Computed values

SrPt2O6 (P-31m) by DFT-PBEsol -> bulk modulus 98 GPa
Cr$_{3}$CoSn$_{2}$ (#99) by N12 -> magnetic moment 0.6 μB/atom